According to DFT-r2SCAN, Pb2HfTiO6 (P4mm) has a unit cell volume of 135.6 Å³ and a number of formula units Z of 1. According to DFT-PBEsol, wurtzite zinc monoselenide (P6_3mc) has a unit cell volume (Z = 2) of 89.69 Å³. According to DFT-r2SCAN, NaCoH4 (P4/mmm) has a cell volume V (6 atoms) of 48.12 Å³ and a volume per atom of 8.020 Å³. According to r2SCAN+U, KFe3(SeO4)2(OH)6 (R-3m) has a cell volume V (hexagonal axes, 78 atoms) of 836.9 Å³. According to r2SCAN+rVV10, ZrMoGe (Pnma) has a unit cell volume (Z = 4) of 208.0 Å³. According to DFT-r2SCAN, La3Au4Si4 (Immm) has a volume of the unit cell of 475.6 Å³ and a number of atoms in the cell of 22. At the DFT (LDA) level, TaSiAs (P4/nmm) shows a unit cell volume (6 atoms) of 93.06 Å³. At the r2SCAN+rVV10 level, BaHfS3 (C2/m) shows a unit cell volume of 504.0 Å³ and a number of atoms in the cell of 20. According to DFT-r2SCAN, ScAgTe2 (P3m1) has a unit cell volume (Z = 1) of 117.2 Å³. According to DFT-r2SCAN, In3GaPSb3 (Amm2) has a unit-cell volume of 497.5 Å³ and a number of atoms in the cell of 16. At the DFT-r2SCAN level, CrIr3 (Pm-3m) shows a unit cell volume of 55.13 Å³, a number of atoms in the cell of 4 and a volume per atom of 13.78 Å³. According to DFT-r2SCAN, Ga2In3N4As (Imm2) has a cell volume of 315.9 Å³ and a number of atoms in the cell of 20. According to DFT-PBEsol, CsKOs4O12 (I-4m2) has a cell volume V (36 atoms) of 514.9 Å³. At the DFT (LDA) level, 3R-calcium digermanide (R-3m) shows a volume of the unit cell (hexagonal axes) of 205.5 Å³ and a number of atoms in the cell of 9. At the PET-OMAD-S (machine-learned potential) level, TaMo2B6 (R-3m) shows a unit-cell volume (hexagonal axes) of 236.7 Å³ and a number of formula units Z of 3. At the revTPSS level, CsCl-type ZrIr shows a cell volume (2 atoms) of 35.10 Å³. According to DFT-r2SCAN, CaAg2Zn3 (P6/mmm) has a unit cell volume (Z = 1) of 110.5 Å³. At the DFT-PBEsol level, RbLi2F3 (I4/mmm) shows a cell volume (12 atoms) of 145.5 Å³ and a volume per atom of 12.13 Å³. At the r2SCAN+rVV10 level, half-Heusler TaIrSn shows a unit cell volume (12 atoms) of 235.6 Å³. At the DFT-r2SCAN level, Sr6ZnIn (I4/mmm) shows a unit cell volume of 697.1 Å³ and a number of formula units Z of 2. At the DFT-r2SCAN level, PtLi8 (I4/mmm) (remark: doubtful) shows a unit cell volume of 304.7 Å³ and a number of formula units Z of 2. According to vdW-DF-C09, wurtzite aluminum monophosphide (P6_3mc) has a volume of the unit cell of 83.52 Å³, a number of formula units Z of 2 and a volume per atom of 20.88 Å³. According to SevenNet-0 (machine-learned potential), LiRuBr4 (I-4) has a conventional cell volume of 370.2 Å³ and a number of atoms in the cell of 12. According to PET-OMAD-S (machine-learned potential), Be5Zr (P6/mmm) has a unit cell volume of 61.47 Å³, a number of formula units Z of 1 and a volume per atom of 10.24 Å³.